Computed values

- GeIr₄Si₃Zr₄ (Pm), uniaxial strain ε = -4.5% along [100]: HSE06 computed E_gap 0.00 eV
- Cl₅O₂U₂ (Cmmm): HSE06 computed smallest direct gap 1.34 eV
- S₄SnTe (P2/m): r2SCAN+rVV10 lattice parameter along the a axis 5.958 Å, b lattice parameter 3.724 Å, c 6.477 Å, volumetric mass density 4.328 g cm⁻³, mean nearest-neighbour (NN) spacing 2.598 Å, interaxial angle β in the conventional cell 90.08 deg
- BiCa₄ClSe₂ (I4/mmm): SCAN+rVV10 (remark: doubtful) average electron effective mass 0.41 m_0
- CaN₄ (I4/mmm), wavelength: 633, thickness: 10: r2SCAN smallest principal value of ħω_p 2.43 eV, intermediate-to-maximum principal plasma frequency ratio 1, spectral width of the transparent region above the lowest plasmon frequency 1.30 eV, spectral reflectance at 633 nm 64 %, plasmonic quality factor −ε_1/ε_2 at 633 nm 2.25, lightness index L* 80
- Nd₂O₂Se (P3̄m1), evaluated at temperature T = 300 K: r2SCAN κ_L along a in a single 100 nm grain 9.2 W m⁻¹ K⁻¹, κ_L along b in a single 100 nm grain 9.2 W m⁻¹ K⁻¹, κ_L ∥ c (within one 100 nm grain) 5.8 W m⁻¹ K⁻¹
- In5SnSb3Te (P1), holes: HSE06 with spin–orbit coupling S (900 K, doping 1e+18 cm⁻³) -65 μV K⁻¹, S (900 K, doping 1e+19 cm⁻³) 157 μV K⁻¹, S (900 K, doping 1e+20 cm⁻³) 189 μV K⁻¹, S (900 K, doping 1e+21 cm⁻³) 69 μV K⁻¹
- PPbRbS₄ (Pnma): r2SCAN+rVV10 (remark: has imaginary modes; without LO-TO splitting) highest-frequency Γ mode without LO–TO splitting 570 1/cm
- ClNaO₃U (P2₁/m): r2SCAN+rVV10 shifted to the HSE06 gap refractive index in the long-wavelength limit 1.89, ion-clamped dielectric constant 3.57, refractive index at 589 nm 1.95, birefringence Δn at long wavelengths 0.115, refractive-index anisotropy at 589 nm 0.138, Abbe number (ν_d) 20
- VInO₃ (C2/c), statistically disordered mixed crystal: r2SCAN+U E_f -2.17 eV atom⁻¹
- CuIO₆Sr (P312), neutral Iᵢ, 27-atom supercell, referenced to the pure elements: MACE-MPA-0 (machine-learned potential) formation enthalpy 1.34 eV
- O₂ScSeY (P2₁/m), N_Se, at the allowed chemical potentials that minimize its formation energy: r2SCAN with HSE06 band edges (remark: further charges may be stable) formation energy (E_F = E_g/2) 3.46 eV
- La₃N₁₁Si₆ (P4bm): r2SCAN F_vib(50 K) 94 meV per atom, F_vib(100 K) 93 meV per atom, F_vib(200 K) 87 meV per atom, F_vib(298 K) 75 meV per atom, F_vib(600 K) 9 meV per atom, F_vib(1000 K) -130 meV per atom
- HgRu₂Y₃ (P4/mmm): r2SCAN minimum Y–Ru interatomic distance 2.91 Å, minimum Y–Hg interatomic distance 3.23 Å
- IO₈PaSc₂ (Cmmm): HSE06 computed smallest direct gap 3.68 eV, computed energy gap including spin-orbit interaction 2.99 eV, computed minimum vertical band gap in the presence of SOC 3.26 eV
- C₁₀H₁₃N₅OS (C2): r2SCAN+rVV10 ΔE(VB1–VB2) 0.00 eV
- Zn-In-Ga-O glass (cation ratio Zn:In:Ga = 59:33:8): r2SCAN+rVV10 (remark: a learned potential made the glass) gravimetric density 6.085 g cm⁻³, E-modulus 97.997 GPa, average coordination number of the cations 4.587, mean bond distance 2.041 Å, energy of formation from the elements -1.663 eV atom⁻¹
- Ca₂MgO₆Pt (P2₁/c): r2SCAN per-atom electron population of the occupied Pt(5d) states 7.1, centre of gravity of the occupied Pt 5d states with respect to the Fermi energy -5.22 eV, per-atom electron population of the occupied O(2p) states 5.1, centre of gravity of the occupied O 2p states with respect to the Fermi energy -2.54 eV
- CuInSe₃Zr (Cmcm), Mg_Cu: HSE06 ε(+1/0) − E_v 0.79 eV, E_c − ε(+1/0) 0.00 eV
- Cu₂NaP₂Sc (P3̄m1): r2SCAN E_f -0.79 eV atom⁻¹
- PdPtTe (C2/m): r2SCAN+rVV10 average volume per atom 21.3 Å^3/atom
- NiRuCuSi (F-43m): r2SCAN free-carrier plasma frequency 5.11 eV, rms Fermi velocity ⟨v_F²⟩^(1/2) 5.16 ×10⁵ m/s, ρλ 10.9 ×10⁻¹⁶ Ω m²
- Li2CdO2 (P-3m1): r2SCAN largest principal value of the r2SCAN BTE lattice thermal conductivity tensor at 300 K 7.22 W m⁻¹ K⁻¹
- AlMn (P4/mmm), under biaxial strain of +1.2% in the (001) plane: PBEsol (remark: not the ground state) average DOS within approximately ±0.4 eV of the Fermi level 1.484 states/eV per atom, max. atomic spin moment m_s 1.660 Bohr magnetons, elastic strain energy 2.135 meV per atom, average in-plane normal stress (+ tensile, − compressive) 2.124 GPa; vs measured: unstrained AlMn (τ, P4/mmm): ordered moment = 1.94 μB (for Mn)
- C₇H₁₃N₃O₃ (P2₁): r2SCAN+rVV10 hull distance 120 meV per atom, atomization energy per atom 4.52 eV atom⁻¹, volumetric mass density 1.43 g cm⁻³
- Ge–As–Te–Se glass (20 at.% Ge, 7 at.% As, 44 at.% Te and 29 at.% Se): r2SCAN+rVV10 (remark: a learned potential made the glass) gravimetric density 4.925 g cm⁻³, E-modulus 17.249 GPa, average number of nearest neighbors per atom 2.510, mean bond distance 2.554 Å, energy of formation from the elements -0.033 eV atom⁻¹
- AlNi₂Zr₅ (I4/mmm): r2SCAN bulk elastic modulus 113 GPa
- tetragonal NbPd₃ (112) on a rhombohedral MgPSe₃ (0001) substrate: r2SCAN+rVV10 shortest interfacial contact distance 2.30 Å, interfacial dipole -0.15 eV
- RhY₆Zn (I4/mmm): r2SCAN E_f -0.27 eV atom⁻¹
- AsPS₂Y₄ (P2/m): r2SCAN shear elastic modulus 60.3 GPa, E-modulus 148 GPa, negative ratio of transverse to axial strain 0.23, volumetric mass density 4.85 g cm⁻³, bulk modulus −V(∂P/∂V) 90.1 GPa, A^U 0.64
- CeCu₂Se₅Sr₂ (C2/m): r2SCAN hole effective mass along b 0.87 m_0, effective hole mass along a direction 3° from the a axis 1.5 m_0, effective hole mass along a direction tilted 3° from the normal to the a–b plane 12 m_0
- GeLi₂O₂S₂Yb (C2): r2SCAN EFG tensor eigenvalue V_zz for S 13.3 ×10²¹ V/m², asymmetry parameter of the electric field gradient at S 0.24, magnitude of the S quadrupole coupling constant 22.4 MHz, highest nuclear quadrupole resonance frequency of sulfur 11.3 MHz